Calculated properties

Task: estimate the PET-OMat-S (machine-learned potential) result for Co3Ga2Ge2 in R-3m.
Answer: volume of the unit cell (hexagonal axes) 276.5 Å³, number of atoms in the cell 21 and volume per atom 13.17 Å³

Q: What does GGA-PBEsol give for MgZn2S2Se in I-4m2?
A: The unit cell volume (Z = 2) is 256.3 Å³ and the volume per atom is 21.36 Å³.

Q: What does r²SCAN give for Sn2SrSe3 in P-3m1?
A: The unit cell volume is 173.2 Å³ and the number of atoms in the cell is 6.

Q: What does PET-OMAD-S (machine-learned potential) give for Ba2NF in R-3m?
A: The cell volume V (hexagonal axes) is 270.2 Å³ and the number of formula units Z is 3.

Task: estimate the PW91 result for AlGaInSb3 in P3m1.
Answer: unit cell volume 195.3 Å³ and number of atoms in the cell 6

Q: What does SevenNet-0+D3(BJ) (machine-learned potential) give for ZrAs2O6F2 in P-3m1?
A: The unit cell volume is 172.6 Å³ and the number of formula units Z is 1.

Task: estimate the r²SCAN result for AlGa3P2As2 in P-1.
Answer: cell volume V 349.9 Å³ and number of formula units Z 2

Task: estimate the BLYP result for Ti2SrBaO6 in Fm-3m.
Answer: conventional cell volume 519.6 Å³ and number of atoms in the cell 40

Q: What does r²SCAN give for AlMo3O6 in Pna21?
A: The unit-cell volume (Z = 4) is 426.0 Å³.

Q: What does HISS give for TaP in Pnma?
A: The cell volume is 126.7 Å³ and the number of formula units Z is 4.

Q: What does GGA-PBEsol give for Co4Rh in I4/m?
A: The unit-cell volume (10 atoms) is 111.9 Å³.

Task: estimate the GGA-PBEsol result for ZnRh2Ba in R-3m.
Answer: unit-cell volume (hexagonal axes) 275.0 Å³, number of atoms in the cell 12 and volume per atom 22.92 Å³

Q: What does r²SCAN give for TiHf3C2Ge2 in P3m1?
A: The unit cell volume is 121.8 Å³, the number of formula units Z is 1 and the volume per atom is 15.22 Å³.

Q: What does r²SCAN give for Y3AsO6 in R-3?
A: The unit cell volume (hexagonal axes) is 860.4 Å³ and the number of atoms in the cell is 60.

Task: estimate the MACE-MPA-0+D3(BJ) (machine-learned potential) result for ZrGeO4 in I-4m2.
Answer: unit-cell volume (12 atoms) 153.3 Å³

Task: estimate the PBEsol+D3 result for In2SbBi in R3m.
Answer: cell volume (hexagonal axes) 431.7 Å³ and number of atoms in the cell 12